PBEsol predicts that SrAl2TiO6 (R32) has a unit cell volume (hexagonal axes, 30 atoms) of 299.2 Å³.
r2SCAN predicts that RbK3Cu12Se8 (R-3m) has a unit cell volume (hexagonal axes) of 1749 Å³, a number of formula units Z of 3 and a volume per atom of 24.29 Å³.
r2SCAN+rVV10 predicts that RbCeSiS4 (P2_1) has a unit cell volume of 367.8 Å³ and a number of atoms in the cell of 14.
r2SCAN predicts that Hf2ZrTe3H6 (Cm) has a unit cell volume (Z = 2) of 335.1 Å³.
r2SCAN gives ZrTiB4 (P6/mmm) a unit cell volume of 112.7 Å³ and a number of atoms in the cell of 12.
r2SCAN predicts that EuAlSiN3 (Cc) has a unit cell volume of 290.9 Å³ and a number of atoms in the cell of 24.
HISS+SOC gives CsKOsO4 (I-4) a unit cell volume (Z = 2) of 364.9 Å³ and a volume per atom of 26.07 Å³.
optPBE-vdW gives LiTiCoSn (F-43m) a unit cell volume (16 atoms) of 229.4 Å³ and a volume per atom of 14.34 Å³.
PBEsol+D3 predicts that chalcopyrite silver aluminium sulfide has a unit cell volume of 327.7 Å³ and a number of formula units Z of 4.
PET-OMat-S (machine-learned potential) gives Sr3CuFe2O6 (P4/mmm) a unit cell volume of 168.8 Å³ and a number of formula units Z of 1.
r2SCAN+SOC gives Zn2In3 (P-3m1) a unit cell volume of 114.4 Å³ and a number of atoms in the cell of 5.
r2SCAN+U predicts that Na2CoGeO4 (Pc) has a unit cell volume (Z = 2) of 213.6 Å³.
HSE06 gives InSnBi (F-43m) a unit cell volume (Z = 4) of 405.9 Å³.
PBEsol gives AlFeO3 (R3c) (remark: not the ground state) a unit cell volume (hexagonal axes) of 278.6 Å³, a number of formula units Z of 6 and a volume per atom of 9.288 Å³.
PBEsol predicts that M-carbon (C) has a unit cell volume of 94.06 Å³, a number of atoms in the cell of 16 and a volume per atom of 5.878 Å³.
PBE gives In3GaAs2Bi2 (P-4m2) a unit cell volume of 264.8 Å³ and a number of atoms in the cell of 8.
r2SCAN+rVV10 gives C18H10Cl2O2S2 (P-1) a unit cell volume (Z = 1) of 368.6 Å³.
r2SCAN+rVV10 predicts that TaCo2As3 (Pnma) has a unit cell volume (24 atoms) of 376.1 Å³.
r2SCAN gives CdTa2O6 (Pbcn) a unit cell volume (36 atoms) of 448.6 Å³.
r2SCAN gives K3Ni2O4 (Cmcm) a unit cell volume (36 atoms) of 571.3 Å³.
PET-MAD-S 1.6 (machine-learned potential) predicts that marcasite-type nickel diantimonide has a unit cell volume of 127.1 Å³ and a number of atoms in the cell of 6.
SCAN gives Ru4HfTaSi4 (P4/mmm) a unit cell volume of 148.0 Å³ and a number of formula units Z of 1.
rVV10 gives C4Te6 (P21/c) a unit cell volume of 553.2 Å³ and a number of atoms in the cell of 20.
PET-OMat-S (machine-learned potential) predicts that V2NbTa2C5 (Immm) has a unit cell volume (20 atoms) of 210.4 Å³.
r2SCAN+rVV10 predicts that ZnCr2ZrSe6 (Cm) has a unit cell volume (160 atoms) of 3546 Å³.
MACE-MPA-0 (machine-learned potential) gives Ti3S (R-3c) a unit cell volume (hexagonal axes) of 402.9 Å³ and a number of atoms in the cell of 24.
PBE+D3(BJ) predicts that Ti3Mo2WSe12 (P-62m) has a unit cell volume of 366.2 Å³ and a number of atoms in the cell of 18.
PBEsol gives Ce2ZrO6 (P-3m1) a unit cell volume of 111.1 Å³, a number of atoms in the cell of 9 and a volume per atom of 12.34 Å³.
PET-OMat-S (machine-learned potential) predicts that ZrTi3Co2Ge2 (Pm) has a unit cell volume of 125.6 Å³ and a number of formula units Z of 1.
r2SCAN+rVV10 predicts that Ba2MnO3I (P4/nmm) has a unit cell volume (Z = 2) of 282.9 Å³ and a volume per atom of 20.21 Å³.
PET-OMat-S (machine-learned potential) predicts that RuCo3Ni3 (R3m) has a unit cell volume (hexagonal axes, 21 atoms) of 239.3 Å³ and a volume per atom of 11.40 Å³.
r2SCAN predicts that Au3InO6 (R-3) has a unit cell volume (hexagonal axes, Z = 3) of 388.5 Å³.